Calculated properties

AgNaO (space group I4/mmm) was studied in PBEsol, where its conventional cell volume equals 406.3 Å³ and its number of formula units Z equals 8.